HSE run on CuSc2O (#160) finished: conventional cell volume (hexagonal axes, 12 atoms) = 177.0 Å³
r²SCAN run on BaYbIr2N2 (#115) finished: conventional cell volume (6 atoms) = 109.5 Å³, volume per atom = 18.25 Å³
r2SCAN+U run on Ni2ZrO5 (#58) finished: conventional cell volume = 308.5 Å³, number of atoms in the cell = 32, volume per atom = 9.640 Å³
LDA run on CaZn2N2 (#164) finished: conventional cell volume (5 atoms) = 58.08 Å³
GFN1-xTB (tight binding) run on W2Mo2S5Se3 (#156) (remark: doubtful: it relaxed to a cell whose proportions differ from the given one's by over 8%) finished: conventional cell volume = 215.8 Å³, number of formula units Z = 1, volume per atom = 17.98 Å³
GGA-PBE run on PbSiGe2 (#156) finished: conventional cell volume (Z = 1) = 110.6 Å³
r²SCAN run on Ni2B (#140) finished: conventional cell volume = 102.4 Å³, number of formula units Z = 4
GGA-PBEsol run on Zn4SnTe5 (#166) finished: conventional cell volume (hexagonal axes, Z = 3) = 723.4 Å³
vdW-DF3-opt2 run on KAg2SbS3 (#2) finished: conventional cell volume = 677.9 Å³, number of atoms in the cell = 28
LAK run on pyrite-type OsTe2 finished: conventional cell volume (12 atoms) = 277.2 Å³, volume per atom = 23.10 Å³
r2SCAN+rVV10 run on BaSr4Te5 (I4/mmm) finished: conventional cell volume = 767.4 Å³, number of formula units Z = 2
PET-OMat-S (machine-learned potential) run on B4NAsSb2 (#160) finished: conventional cell volume (hexagonal axes, Z = 3) = 346.7 Å³
LDA run on Zr3Rh2PdAl2In (Amm2) finished: conventional cell volume = 307.7 Å³, number of atoms in the cell = 18
r2SCAN+rVV10 run on C7H11ClCuN2O (P-1) finished: conventional cell volume (Z = 2) = 425.0 Å³
LDA run on AuN2 (#69) finished: conventional cell volume (Z = 4) = 161.0 Å³
PET-OMat-S (machine-learned potential) run on Ni3Sn3Si (Cm) finished: conventional cell volume = 235.3 Å³, number of formula units Z = 2